Simulation summary

crystal, symmetry, theory, result
Ca4Cu3Au, Pmm2, r2SCAN, elastic constant (C44) 25.7 GPa; elastic constant (C55) 24.9 GPa; elastic constant (C66) 22.7 GPa
Sr2MgSnS5, Cmc21, r²SCAN + spin-orbit coupling, valence spin splitting 5 meV; valence spin splitting coefficient α 0.20 eV Å; conduction spin splitting 0.00 meV; conduction spin splitting coefficient α 0.06 eV Å
TaVMo2B4, Amm2, r2SCAN, interband ε2 (3 eV) 14; interband ε2 (5 eV) 14
Ba3NF3, P21/m, "diffusion Monte Carlo on cohesion (with LDA's fixed nodes, against r²SCAN)", correction by diffusion Monte Carlo to the cohesive energy -0.05 eV per atom
TaNbC2, P4/mmm, r2SCAN, states at Fermi level with spin-orbit coupling 0.33 per eV per atom; cohesive energy with spin-orbit coupling 7.93 eV/atom
Be2SnPbSb4, I-4, PBEsol, volume 28.1 Å³/atom
Ba3Mn2ScO9, P63/mmc, r2SCAN, Curie temperature 130 K; mean field temperature 217 K; Curie Weiss temperature 217 K; magnon bandwidth 81 meV
Cs2LiVS4, Fddd, r²SCAN+rVV10, "rms displacement at 298 K (V, a) 0.108 Å; rms displacement at 298 K (V, b) 0.136 Å; rms displacement at 298 K (V, c) 0.140 Å; rms displacement at 298 K (S, a) 0.135 Å; rms displacement at 298 K (S, b) 0.168 Å; rms displacement at 298 K (S, c) 0.167 Å"